Task: estimate the hybrid DFT (HSE06) result for monoclinic Sn₅Co₂Y₄ (C2/m).
Answer: near-Fermi-level density of states (DOS, window half-width ≈ 0.4 eV) 0.437 states/eV per atom

Q: What does DFT (r2SCAN) give for cubic AlTi₃O (Pm3̄m)?
A: The magnetization M is 0.28 Bohr magnetons per atom.